Simulation summary

PBEsol+DMFT at 600 K with a fixed double counting gives Ba$_{2}$NiZn (Amm2) (double counting: fixed, bands: pbesol, kelvin: 600) a magnetic ions' share of the states at the poorer edge of the gap by DMFT, taken as 0 if there is no gap or a wide band sets it of 0.00 % and an electronic heat capacity coefficient by DMFT of 7.00 mJ/(mol K²).
PBEsol+DMFT at 600 K with a fixed double counting predicts that V$_{3}$CoNi$_{2}$Si$_{3}$ (Pnma) has a magnetic ions' share of the states at the poorer edge of the gap by DMFT, taken as 0 if there is no gap or a wide band sets it of 0.00 % and an electronic heat capacity coefficient by DMFT of 27 mJ/(mol K²).